crystal & space group & functional & result \\
\hline
Bi2I3Cl3 & F222 & r²SCAN+rVV10 & volume of the conventional unit cell 2424 Å³; number of formula units Z 8 \\
Ti2Pd2Ni2InAl & P-4m2 & r2SCAN & cell volume (8 atoms) 116.3 Å³; volume per atom 14.54 Å³ \\
Ga7Sb5As2 & R3m & GAM & unit cell volume (hexagonal axes) 1245 Å³; number of atoms in the cell 42 \\
orthorhombic NiGeS & Pca2$_1$, #29 & r2SCAN & unit cell volume 177.6 Å³; number of atoms in the cell 12 \\
InGaO3 & C2/m & SevenNet-0 (machine-learned potential) & volume of the unit cell 242.0 Å³; number of atoms in the cell 20 \\
orthorhombic BaHoFe$_2$O$_5$ & Pmma, #51 & r²SCAN+U & cell volume V (18 atoms) 232.9 Å³; volume per atom 12.94 Å³ \\
orthorhombic TaNiOs$_2$ & Cmcm, #63 & r2SCAN & unit-cell volume 223.8 Å³; number of atoms in the cell 16; volume per atom 13.99 Å³ \\
Al2In2PAs2Sb & Pmm2 & MACE-MPA-0 (machine-learned potential) & cell volume (8 atoms) 215.1 Å³ \\
SnGeO4 & I-4 & PBEsol & volume of the unit cell (12 atoms) 224.2 Å³; volume per atom 18.68 Å³ \\
tetragonal Hf$_4$CuGe & I422, #97 & r2SCAN & unit cell volume 226.8 Å³; number of formula units Z 2 \\
CsTi3Bi5 & P6/mmm & r²SCAN+rVV10 & unit cell volume (9 atoms) 272.1 Å³; volume per atom 30.23 Å³ \\
TaWAl6 & Cmmm & PW91 & cell volume V (Z = 2) 249.6 Å³ \\